Calculated properties

Task: estimate the r²SCAN+rVV10 result for C26H14F4I2N6 in #2.
Answer: elastic stiffness constant C11 27.0 GPa, elastic stiffness constant C12 7.8 GPa, elastic stiffness constant C13 10.9 GPa, elastic stiffness constant C22 18.1 GPa, elastic stiffness constant C23 10.4 GPa and elastic stiffness constant C33 15.2 GPa

Task: estimate the r²SCAN+rVV10 result for ordered Rb2.5Na0.5Bi in #194.
Answer: V/N 49.9 Å³ per atom

Task: estimate the r2SCAN meta-GGA result for SrYCuS3 in Cmcm (remark: without LO-TO splitting).
Answer: highest Γ-point phonon frequency 303 cm-1

Q: What does r2SCAN meta-GGA give for S_i migration in β-Si3N4 (neutral)?
A: The migration barrier along [0 0 1] is 0.77 eV.

Task: estimate the r2SCAN meta-GGA result for Ba2 Mo1 N3 in #2.
Answer: formation enthalpy -1.04 eV per atom

Q: What does PET-OMAD-S (machine-learned potential) give for Au1 La1 Pb1 in #186?
A: The lowest zone-center optical phonon frequency (negative if imaginary) is 51.54 cm-1.

Q: What does r²SCAN+rVV10 give for a Nb (110) (Im-3m)/Y2GeO5 (20-1) (C2/c) stack?
A: The shortest nearest-neighbor distance across the interface is 2.00 Å and the potential step due to the interface dipole is 1.40 eV.

Task: estimate the r²SCAN+rVV10 result for K1 Np1 Rb2 S4 in #10.
Answer: density of states effective mass for electrons 6.6 m_0, effective density of states for electrons at T = 300 K 4.3e+20 cm^-3, energy separation to the next conduction band of the same spin 0.02 eV, hole eff. mass 3.6 m_0, density of states effective mass of holes 5.2 m_0 and effective valence band density of states (300 K) 3e+20 cm^-3

Task: estimate the HSE06 hybrid DFT result for Rh3Co2 in Cmmm.
Answer: electronic density of states near the Fermi level (within about 0.2 eV) 0.601 states/eV per atom, spin polarisation near the Fermi level -59.65 % and largest single-site spin moment (m_max) 2.387 μ_B

Q: What does r2SCAN meta-GGA give for La4CNCl2 in P2/m?
A: The width of the photon-energy range with hyperbolic dispersion is 0.31 eV and the average interband ε₂ between 800 and 2500 nm is 17.

Q: What does DFT (PBEsol) give for Cu2 Ti1 in #65?
A: The density is 7.408 g/cm3, the average distance from each atom to its closest neighbor is 2.502 Å, the cell length a is 4.384 Å, the lattice constant b is 13.35 Å, the length of lattice vector c is 2.679 Å and the Cu-site bond length averaged over the 12 nearest neighbours is 2.663 Å.

Q: What does r2SCAN meta-GGA give for K3Mo2O6F3 in P63/mmc?
A: The average Bader volume of K is 19.7 Å3, the average Bader volume of Mo is 9.3 Å3, the average Bader volume of O is 16.4 Å3 and the average Bader volume of F is 15.4 Å3.

Task: estimate the r2SCAN meta-GGA result for Al2 Ca3 Pd4 in #12.
Answer: interband contribution to ε2 at 3 eV 5.9 and interband contribution to ε2 at 5 eV 4.2

Q: What does PET-OMAD-S (machine-learned potential) give for Cd1 Cu2 Ge1 S2 Se2 in #42 (under biaxial strain of -1.2% in the (001) plane)?
A: The lowest zone-center optical phonon frequency (negative if imaginary) is 49.88 cm-1.

Task: estimate the r²SCAN+rVV10 result for LiGaGe2Si5As2 in P31m.
Answer: Debye sound velocity 3.15 km/s, longitudinal sound velocity along the fastest direction 6.56 km/s, min. single-crystal sound speed (all directions) 1.91 km/s, characteristic acoustic impedance of the polycrystalline material 20.0 MRayl and κ_min (Cahill, 300 K) 0.75 W/m-K

Q: What does HSE06 hybrid DFT give for Sb on Ge's site in La2MgGeO6 in R-3?
A: The (+/−) CTL above the VBM is 4.74 eV, the (+/−) CTL below the CBM is 1.26 eV, the (−/2−) CTL above the VBM is 5.82 eV, the (−/2−) CTL below the CBM is 0.17 eV, the (2−/3−) CTL above the VBM is 5.90 eV and the (2−/3−) CTL below the CBM is 0.10 eV.

Q: What does the study of a defect (r²SCAN+rVV10, against HSE06's band edges) give for the point defect Al_i in Cd1 Hg2 Se1 Te2 in #36?
A: The E_form (mid-gap Fermi level, growth conditions favoring the defect) is 1.36 eV and the interstitial E_f at EF = Eg/2 (elemental chemical potential) is -0.14 eV.

Q: What does r²SCAN+SOC give for RuPb in Pm-3m?
A: The calculated bandgap energy is 0.00 eV.

Task: estimate the r2SCAN meta-GGA result for Au6 Cu5 In1 in #10.
Answer: reflectivity at 450 nm 48 %, reflectivity at 550 nm 63 %, reflectivity at 633 nm 80 % and reflectivity at 650 nm 83 %

Task: estimate the r2SCAN meta-GGA result for Zn3TeO6 in R3.
Answer: energy above the ground-state hull 30 meV atom⁻¹, E_coh 3.82 eV per atom, density 6.50 g/cm3 and formation energy E_f calculated with spin–orbit coupling (SOC) -1.435 eV per atom

Q: What does r²SCAN+U give for Cl8 K1 U1 Zn2 in #148?
A: The magnetization is 0.10 T.

Q: What does r2SCAN meta-GGA give for Bi1 F1 O3 Te1 in #29 (remark: signs depend on the cell's orientation)?
A: The d15 is -19.9 pC/N, the d24 is 20.1 pC/N, the d31 is 0.5 pC/N, the d32 is 14.3 pC/N and the d33 is -7.0 pC/N.

Q: What does r²SCAN+U give for Cu1 O1 Tl1 in #15 (temperature: 300)?
A: The lattice thermal conductivity along the c axis at 300 K (BTE, r2SCAN+U) is 0.51 W/m-K.

Task: estimate the r2SCAN meta-GGA result for Cu6 Sn1 Zn2 in #12.
Answer: V/N 13.2 Å³ per atom